Simulation summary

Crystal  Space group  Functional  abs. cross section per particle volume (small sphere in water, 400–700 nm) [μm²/μm³]  abs. cross section per particle volume (small sphere in water, 700–1350 nm) [μm²/μm³]
monoclinic PdRh₃B₂  Pm, No. 6  r²SCAN  19  4.8
monoclinic InRuLa₃  P2₁/m, No. 11  r²SCAN  16  4.9
orthorhombic CeSi₅  Immm, No. 71  r²SCAN  10  3.2
tetragonal Zn₅AgPd₄  P4/mmm, No. 123  r²SCAN  29  3.3
monoclinic Pt₂Rh₃Mo₄  C2/m, No. 12  r²SCAN  7.5  2.8
MgZn11Al  C2/m  r²SCAN  5.7  1.7
Sc3ZrNi4  R-3m  r²SCAN  18  9.7
monoclinic ZrSc₃S₄  P2/c, No. 13  r²SCAN  61  3.1
Pd3Pt3Ga2  Pmmm  r²SCAN  11  4.1
orthorhombic IrTi₃N  Cmcm, No. 63  r²SCAN  12  4.3
Cu2HfSi  Cmcm  r²SCAN  13  4.3
monoclinic BiY₄AsTe₂  P2/m, No. 10  r2SCAN+rVV10  11  15
monoclinic Cu₅Pt₆Pd  P2/m, No. 10  r²SCAN  17  3.1
FrNbTe3  P63mc  r2SCAN+rVV10  15  7.7
orthorhombic AlPd₅Mg₂  Pbam, No. 55  r²SCAN  20  3.5
triclinic RuRhTe₆  P1̄, No. 2  r2SCAN+rVV10  10  3.7
tetragonal RuFeZr₂  P4/mmm, No. 123  r²SCAN  10  4.5
cubic InPd₆NaO₈  Pm3̄, No. 200  r²SCAN  15  5.0
hexagonal Ga₃Ni₂La  P6/mmm, No. 191  r²SCAN  20  6.8
tetragonal Bi₂LaSb  P4/mmm, No. 123  r2SCAN+rVV10  13  3.5
LaAg5Ga2  Immm  r²SCAN  29  4.0
tetragonal AlMo₃V₄  P4/mmm, No. 123  r²SCAN  9.7  2.8
orthorhombic Ir₂Rh₃La₂B₄  Fmmm, No. 69  r²SCAN  14  4.0
orthorhombic CuSrGe  Imm2, No. 44  r²SCAN  15  4.8